orthorhombic Ge3 Ir2 Tb3 (Cmcm) / r²SCAN / unit cell volume (Z = 4): 646.1 Å³